Computed values

Ga₂Zn₃MgSr₄Li₂N₈ (#1), (101) slab, slab: large by the study of adsorption in HSE06+D4 (starting from r2SCAN's structures) (remark: on one of two sides that nearly tie; at this coverage) -> H adsorption energy (HSE06+D4) -0.76 eV